DFT results

According to optB88-vdW, Ca3Zn5Ru2O12 in R32, #155 has a spin polarisation near the Fermi level of -89.51 % and a largest spin moment on one atom of 1.327 μB.
According to HSE06, LaDyCu2Si2 in P-3m1 has a spin polarisation near the Fermi level of -82.59 % and a largest spin moment on one atom of 4.774 μB.